With r2SCAN, we obtain for tetragonal Rh$_{3}$PtP$_{2}$ [P$\bar{4}$m2, tetragonal] a unit-cell volume of 85.32 Å³ and a number of formula units Z of 1. Calculations on hexagonal Zr$_{4}$AlB$_{7}$ [P$\bar{6}$m2, hexagonal] with PBEsol yield a unit-cell volume of 131.9 Å³ and a number of formula units Z of 1. Calculations on trigonal Au$_{2}$GeSTe$_{2}$ [P3m1, trigonal] with PBEsol yield a cell volume (Z = 1) of 129.7 Å³ and a volume per atom of 21.62 Å³. With r2SCAN+D4, we obtain for rhombohedral COTe [R3m, rhombohedral] a cell volume V (hexagonal axes, Z = 3) of 243.4 Å³ and a volume per atom of 27.04 Å³. Calculations on tetragonal Cs$_{2}$KMnF$_{6}$ [I4/mmm, tetragonal] with r2SCAN+U yield a cell volume V (20 atoms) of 369.6 Å³. With PET-OMat-S (machine-learned potential), we obtain for PtPd2In [P4/mmm] a unit-cell volume (Z = 1) of 65.92 Å³. With PBEsol, we obtain for orthorhombic Ti$_{2}$PdSi$_{2}$ [Immm, orthorhombic] a unit cell volume (10 atoms) of 146.9 Å³. Calculations on orthorhombic Cs$_{4}$Sn$_{2}$Cl$_{4}$IBr$_{3}$ [Amm2, orthorhombic] with MACE-MPA-0 (machine-learned potential) yield a volume of the conventional unit cell of 1193 Å³ and a number of formula units Z of 2. Calculations on orthorhombic Sr$_{2}$IrNi$_{2}$ [Immm, orthorhombic] with AM05 yield a unit cell volume of 202.7 Å³ and a number of formula units Z of 2. Calculations on tetragonal Ti$_{4}$P$_{5}$ [I4/m, tetragonal] with rVV10 yield a unit cell volume of 306.4 Å³ and a number of atoms in the cell of 18. With PBEsol, we obtain for cubic titanium(IV) sulfide a unit cell volume of 890.0 Å³, a number of atoms in the cell of 48 and a volume per atom of 18.54 Å³. Calculations on monoclinic Hf$_{3}$Ti$_{2}$Co$_{2}$Pd$_{13}$ [C2/m, monoclinic] with r2SCAN yield a cell volume (40 atoms) of 602.8 Å³. With r2SCAN, we obtain for cubic TiGe [F$\bar{4}$3m, cubic] a cell volume of 197.7 Å³ and a number of atoms in the cell of 8. Calculations on rhombohedral Nb$_{5}$CN$_{4}$ [R$\bar{3}$m, rhombohedral] with r2SCAN yield a unit cell volume (hexagonal axes) of 326.0 Å³ and a number of formula units Z of 3. Calculations on trigonal WSeTe [P$\bar{3}$m1, trigonal] with PET-MAD-S 1.6+D3(BJ) (machine-learned potential) yield a cell volume V of 138.2 Å³ and a number of formula units Z of 2. Calculations on rhombohedral LiTaS$_{3}$ [R3c, rhombohedral] with r2SCAN yield a volume of the unit cell (hexagonal axes) of 574.7 Å³ and a number of formula units Z of 6. With r2SCAN, we obtain for rhombohedral perovskite lanthanum gallate a cell volume (hexagonal axes, Z = 6) of 353.7 Å³. With PET-MAD-S 1.6 (machine-learned potential), we obtain for orthorhombic BaAl [Cmcm, orthorhombic] a cell volume V of 301.2 Å³ and a number of formula units Z of 4. Calculations on monoclinic Ga$_{15}$Sn$_{8}$IrO$_{40}$ [Pm, monoclinic] with r2SCANh yield a volume of the conventional unit cell (64 atoms) of 757.8 Å³ and a volume per atom of 11.84 Å³. With B3LYP, we obtain for A15 Cr3Ga [Pm-3n] a volume of the unit cell of 126.2 Å³ and a number of atoms in the cell of 8. Calculations on NiCO3 [R-3c] with optB88-vdW yield a unit cell volume (hexagonal axes) of 271.2 Å³ and a number of atoms in the cell of 30. Calculations on tetragonal LiMgAs [P4/nmm, tetragonal] with PET-MAD-S 1.6 (machine-learned potential) yield a unit cell volume (6 atoms) of 104.5 Å³. Calculations on WNb6 [Fmmm] with PBEsol yield a cell volume V of 479.7 Å³, a number of atoms in the cell of 28 and a volume per atom of 17.13 Å³. With r2SCAN, we obtain for MgNiP [Pnma] a conventional cell volume (Z = 4) of 161.2 Å³. With r2SCAN, we obtain for orthorhombic SrCuAl$_{2}$ [Cmcm, orthorhombic] a conventional cell volume (16 atoms) of 347.0 Å³. Calculations on CsCl-type LaIn [Pm$\bar{3}$m, cubic] with LDA yield a unit cell volume of 57.08 Å³ and a number of formula units Z of 1. With MACE-MPA-0 (machine-learned potential), we obtain for WS2 [P42/mnm] a cell volume V (6 atoms) of 108.9 Å³. Calculations on hexagonal Li$_{9}$BeGe$_{2}$ [P6/mmm, hexagonal] with r2SCAN yield a volume of the conventional unit cell (12 atoms) of 175.4 Å³ and a volume per atom of 14.62 Å³. Calculations on LiMgAlP2 [F-43m] with r2SCANh yield a unit cell volume (Z = 16) of 1517 Å³. Calculations on FeAs [P63/mmc] with PBEsol (remark: not the ground state) yield a unit cell volume of 53.98 Å³, a number of formula units Z of 2 and a volume per atom of 13.50 Å³. Calculations on WO2 [I4/mmm] with LDA yield a volume of the unit cell of 57.43 Å³, a number of atoms in the cell of 6 and a volume per atom of 9.572 Å³. With r2SCAN, we obtain for orthorhombic Mn$_{9}$Pt$_{2}$B$_{8}$ [Pbam, orthorhombic] a volume of the unit cell of 375.4 Å³, a number of formula units Z of 2 and a volume per atom of 9.880 Å³.